Calculated properties

BrCl$_{3}$Cu$_{2}$ in C2/m, No. 12; r2SCAN+rVV10; electron effective mass: 2.60 m_0
Er4Si2O7S3 in I41/amd; DFT-r2SCAN; electron effective mass: 1.40 m_0